Calculated properties

We ran PBEsol+DMFT at 600 K on Li2CoMnO4 in P2/c and found that its magnetic ions' share of the states at the poorer edge of the gap by DMFT, taken as 0 if there is no gap or a wide band sets it is 21 % and its mean lasting moment of the Mn atoms by DMFT is 3.0 μB.
We ran PBEsol+DMFT at 600 K with a fixed double counting on Sc3VH11 in P4/mmm (double counting: fixed, kelvin: 600) and found that its magnetic ions' share of the states at the poorer edge of the gap by DMFT, taken as 0 if there is no gap or a wide band sets it is 0.0 %.